DFT results

r2SCAN+rVV10 run on MgZnBeS3 (space group #33) finished: magnetic moment = 0.00 μB/formula unit
HISS run on TiCu3 (space group #221) finished: net moment per formula unit = 2.61 μB